First-principles data

Within r²SCAN + spin-orbit coupling, n-type carriers in Ba2 Hf1 O6 Pt1 in Fm-3m is found to have a Seebeck coefficient (1e+18 cm⁻³ doping, 600 K) of -722 μV/K, a Seebeck coefficient (1e+19 cm⁻³ doping, 600 K) of -523 μV/K, a Seebeck coefficient (1e+20 cm⁻³ doping, 600 K) of -326 μV/K and a Seebeck coefficient (1e+21 cm⁻³ doping, 600 K) of -143 μV/K.
amorphous Co50Ti50 was studied in r²SCAN (remark: a learned potential made the glass; this method failed its lab check), where its vibrational thermal conductivity at 300 K equals 0.90 W/m·K.
B1 Ga1 Mg1 O4 in Cmcm was studied in r²SCAN, where its electric field gradient Vzz at Mg equals 0.86 ×10²¹ V/m², its Mg-site field-gradient asymmetry parameter equals 0.33, its abs(CQ) for Mg equals 4.14 MHz, its frequency of the uppermost Mg NQR line equals 1.22 MHz, its electric field gradient Vzz at Ga equals -8.22 ×10²¹ V/m² and its Ga-site field-gradient asymmetry parameter equals 0.98.
Within r²SCAN, Ba3 In1 La1 O6 in R-3c is found to have a barium phonon band centre of 101 cm⁻¹, a lanthanum phonon band centre of 141 cm⁻¹, an indium phonon band centre of 171 cm⁻¹ and an oxygen phonon band centre of 310 cm⁻¹.
Within HSE06+BSE, B1 Li2 S4 Sc1 in I-4 is found to have a lowest direct exciton binding energy of 0.746 eV, a lowest dipole-allowed exciton energy of 3.101 eV and a refractive index at 589 nm including excitonic effects of 2.428.
Holes in KMgAsO4·6H2O in Pmn21 was studied in HSE06 + spin-orbit coupling (remark: The holes are so heavy that they may hop rather than move in bands, which the calculation assumes), where its Seebeck coefficient (1e+18 cm⁻³ doping, 300 K) equals 826 μV/K, its Seebeck coefficient (1e+19 cm⁻³ doping, 300 K) equals 628 μV/K, its Seebeck coefficient (1e+20 cm⁻³ doping, 300 K) equals 430 μV/K and its Seebeck coefficient (1e+21 cm⁻³ doping, 300 K) equals 234 μV/K.
Within r²SCAN+rVV10 with HSE06 band edges, a sulfur vacancy defect (Vac_S) in HfS3 (hafnium trisulfide) in Cmcm (on the 8g position, fractional coordinates 0.2, 0.91, 0.25) is found to have a (0/2-) transition level above the valence band of 1.61 eV and a (0/2-) transition level below the conduction band of 0.18 eV.
Within r²SCAN, bixbyite indium(III) oxide in Ia-3 ((111) plane strained biaxially by +3%, remaining dimensions unchanged) is found to have a total (electronic + ionic) dielectric constant of 12.2.
Within r²SCAN+rVV10 and r²SCAN, Mg1 Sb2 Sr2 in Cmc2_1 is found to have a centre of the most intense infrared absorption band of 136 cm⁻¹, an integrated IR intensity (strongest peak) of 223 km/mol, a combined IR intensity of all vibrational modes of 1140 km/mol and a highest polar LO phonon frequency of 272 cm⁻¹.
Within r²SCAN+rVV10, Bi2 Se5 Sr2 in P-3m1 (300 K) is found to have a 50% thermal conductivity accumulation frequency of 40 cm⁻¹ and a 90% thermal conductivity accumulation frequency of 120 cm⁻¹.
Within AK13, Ga2 In5 Sb7 in I-4m2 is found to have a computed band gap of 0.25 eV.
monoclinic Nb6C5 was studied in isotropic Eliashberg theory in r²SCAN, where its r2SCAN-based critical temperature within the isotropic Migdal–Eliashberg formalism equals 3.5 K. In experiments on Nb6C5 (phase not stated), the superconducting temperature is 8.3 K (NbC0.83 with ordered carbon vacancies).
A (100) slab of As1 Ca1 Li1 in P4/nmm (10.5 Å slab) was studied in HSE, where its surface electron affinity equals 1.84 eV.
Ca3PCl3 perovskite (600 K) was studied in r²SCAN+rVV10, where its phonon thermal conductivity (κph) equals 2.0 W/m·K, its κ_lat without phonon-isotope scattering equals 2.0 W/m·K, its lattice thermal conductivity including grain-boundary scattering (100 nm grains) equals 1.6 W/m·K, its thermal diffusivity α (lattice only) equals 1.3 mm²/s, its heat capacity at constant volume (Cv) equals 1.58 MJ/(m³ K) and its anharmonic linewidth/frequency (heat-capacity-weighted, %) equals 6.9.
Within r²SCAN, Ce2 Fe17 H3 in R-3m is found to have a D(EF) of 0.66 per eV per atom.
Within r²SCAN, Ge2 Ni1 Y1 in Cmcm is found to have an energy of the highest-frequency phonon mode of 36 meV.
Ba3 Pt2 Sn4 in C2/m was studied in r²SCAN, where its spectral extent of optical hyperbolicity equals 0.22 eV and its average imaginary part of the interband relative permittivity (800–2500 nm) equals 18.
Within r²SCAN, CaV2O6·4H2O in P-1 is found to have a 44 component of the elastic stiffness tensor in Voigt notation of 24.7 GPa, a 55 component of the elastic stiffness tensor in Voigt notation of 23.8 GPa, a 66 component of the elastic stiffness tensor in Voigt notation of 12.1 GPa, a 14 component of the elastic stiffness tensor in Voigt notation of -6.4 GPa, a 15 component of the elastic stiffness tensor in Voigt notation of -1.2 GPa and a 16 component of the elastic stiffness tensor in Voigt notation of 0.5 GPa.
Within r²SCAN, Al1 Hf4 Ni15 in P4/mmm is found to have a plasma energy of 1.97 eV, a Fermi velocity vF (rms) of 2.55 ×10⁵ m/s, a product of electrical resistivity ρ and carrier mean free path λ of 47.8 ×10⁻¹⁶ Ω m², a minimum plasma frequency of 1.35 eV, an ωp,max of 2.22 eV and a ρλ product along the best axis of 36.7 ×10⁻¹⁶ Ω m².
Within r²SCAN, La1 Pt10 Sr1 in Pmmm is found to have a density of states at the Fermi level with spin-orbit coupling of 0.64 per eV per atom.
Within r²SCAN, Al1 Fe1 V1 in I4mm is found to have a D(EF) of 0.72 per eV per atom.
Within r²SCAN+U, Ge1 Ni2 O6 Sc1 in P1 is found to have an average QTAIM atomic volume of Ni of 8.2 Å3, an average QTAIM atomic volume of Sc of 8.3 Å3, an average QTAIM atomic volume of Ge of 6.2 Å3 and an average QTAIM atomic volume of O of 11.4 Å3.
Within r²SCAN + spin-orbit coupling, valence-band holes in ilmenite sodium antimonate in R-3 (remark: The holes are so heavy that they may hop rather than move in bands, which the calculation assumes) is found to have a Seebeck coefficient (1e+18 cm⁻³ doping, 900 K) of 941 μV/K, a Seebeck coefficient (1e+19 cm⁻³ doping, 900 K) of 742 μV/K, a Seebeck coefficient (1e+20 cm⁻³ doping, 900 K) of 544 μV/K and a Seebeck coefficient (1e+21 cm⁻³ doping, 900 K) of 347 μV/K.
Niobium on the scandium site (Nb_Sc) in Nb3 O24 Sc11 in P1 (crystallographic site 1a located at 0.18, 0.36, 0.88) was studied in r²SCAN with HSE06 band edges (remark: further charges may be stable), where its zero-phonon energy for hole capture at a centre of charge +1 equals 3.70 eV, its relaxation energy E_rel (hole capture, initial charge +1) equals 0.75 eV, its mean phonon energy Eph for capture of a hole by the +1 charge state equals 74 meV, its lower-bound estimate of the Huang–Rhys parameter S for hole trapping in charge state +1 equals 10.1 and its luminescence peak if a centre of charge +1 captures a hole radiatively equals 2.95 eV.